Computed values

LaTiGe3 in P63/mmc, (10-10) facet, terminated by Ge over La by r²SCAN => WF 4.09 eV
K2Ag2SiS4 in Fddd by r²SCAN => centre of gravity of the occupied S 3p states with respect to the top of the valence band -2.40 eV